In3GaAs2Sb2 (Pmm2); PET-MAD-S 1.6 (machine-learned potential); cell volume V: 240.7 Å³; number of atoms in the cell: 8; volume per atom: 30.09 Å³
orthorhombic palladium disulfide; DFT-r2SCAN; unit cell volume (12 atoms): 241.7 Å³